{"formula": "GaYBa2Te5", "sg": "No. 36", "xc": "r2SCAN+rVV10", "formation energy [eV per atom]": -1.5}
{"formula": "CoNaF6", "sg": "No. 166", "xc": "r2SCAN+U", "formation energy [eV per atom]": -1.9}
{"formula": "Sn2FeZr6", "sg": "No. 189", "xc": "r2SCAN meta-GGA", "formation energy [eV per atom]": -0.4}
{"formula": "N2S3As2F12", "sg": "No. 1", "xc": "r2SCAN+D4", "formation energy [eV per atom]": -1.6}